First-principles data

tetragonal NH4In2Br3 (P-42m) by r2SCAN meta-GGA => formation energy per atom -0.63 eV atom⁻¹
NaTlSe3 (Cmc21) by r²SCAN+rVV10 => formation energy per atom -0.53 eV atom⁻¹
tetragonal La3RuAl2O9 (P4/mmm) by DFT (PBEsol) => formation energy per atom -2.99 eV atom⁻¹
tetragonal CsBa2Nb3O10 (P4/mmm) by r2SCAN meta-GGA => formation energy per atom -3.05 eV atom⁻¹
orthorhombic V3BC (Cmcm) by r2SCAN meta-GGA => formation energy per atom -0.58 eV atom⁻¹
hexagonal HfOsB (P-62m) by r2SCAN meta-GGA => formation energy per atom -0.76 eV atom⁻¹
VOF (Cmmm) by r²SCAN+rVV10 => formation energy per atom -2.92 eV atom⁻¹
tetragonal Be4Al3B4 (I4/mmm) by DFT (PBEsol) => formation energy per atom 0.00 eV atom⁻¹
Tl2LaLuO4 (P2/m) by r²SCAN+rVV10 => formation energy per atom -2.59 eV atom⁻¹
wurtzite AlN (P63mc) by r²SCAN+rVV10 => formation energy per atom -1.68 eV atom⁻¹ [lab value: formation enthalpy = -318 kJ/mol (hexagonal, 298.15 K)]
tetragonal FeBrF2 (P4/nmm) by r²SCAN+rVV10 => formation energy per atom -1.92 eV atom⁻¹
orthorhombic NiHfTa2O8 (Cmm2) by DFT (PBE) => formation energy per atom -2.61 eV atom⁻¹
TaWOs3Ir3 (P63/mmc) by r2SCAN meta-GGA => formation energy per atom -0.30 eV atom⁻¹
rhombohedral Tl(IO3)3 (R-3) by r²SCAN+rVV10 => formation energy per atom -0.44 eV atom⁻¹
cubic Li2RuIn (F-43m) by r2SCAN meta-GGA => formation energy per atom -0.03 eV atom⁻¹
cubic BaMgAgN (F-43m) by PET-OMat-S (machine-learned potential) => formation energy per atom 0.42 eV atom⁻¹
tetragonal LaTaF8 (P422) by r2SCAN meta-GGA => formation energy per atom -3.87 eV atom⁻¹
rhombohedral AgYS2 (R-3m) by DFT (PBE) => formation energy per atom -1.35 eV atom⁻¹
orthorhombic Pt3Cu (Pmmm) by DFT (PBE) => formation energy per atom -0.06 eV atom⁻¹
tetragonal Sc2TcIn (P4/mmm) by r2SCAN meta-GGA => formation energy per atom -0.44 eV atom⁻¹
tetragonal CsAcNb2O7 (P4/mmm) by HSE06 hybrid DFT => formation energy per atom -2.95 eV atom⁻¹
CaMnF6 (R-3) by r²SCAN+U => formation energy per atom -3.21 eV atom⁻¹
CsBa2Pb3F11 (Cm) by r2SCAN meta-GGA => formation energy per atom -3.15 eV atom⁻¹
CuAu-ordered InGaSb2 by LAK => formation energy per atom -0.30 eV atom⁻¹
Nb6SiB (Amm2) by r2SCAN meta-GGA => formation energy per atom -0.35 eV atom⁻¹
Hf2VN3 (P-3m1) by DFT (PBE) (remark: doubtful: it includes the strain energy of another functional's geometry) => formation energy per atom -1.57 eV atom⁻¹
hexagonal MoN2 (P6_3/mmc) by r2SCAN meta-GGA => formation energy per atom -0.41 eV atom⁻¹
cubic Al4SbP3 (P-43m) by PBE+D3(BJ) => formation energy per atom -0.42 eV atom⁻¹
orthorhombic GaAlI2Br2 (Fmm2) by r²SCAN+D4 => formation energy per atom -0.82 eV atom⁻¹
Mg2BrCl3 (P-1) by MACE-MPA-0+D3(BJ) (machine-learned potential) => formation energy per atom -2.02 eV atom⁻¹
cubic Mn5Pt3Sb4 (P-43m) by DFT (PBE) => formation energy per atom -0.22 eV atom⁻¹
Na2GeS3 (Cc) by r²SCAN+rVV10 => formation energy per atom -0.97 eV atom⁻¹